CoO$_6$Sr$_2$Ta (space group Fm$\bar{3}$m, No. 225), N incorporated on the O sublattice / r2SCAN with HSE06 band edges / unpaired electron number in the q = +1 state 2 / unpaired electron number in the q = 0 state 1 / unpaired electron number in the q = -1 state 0.00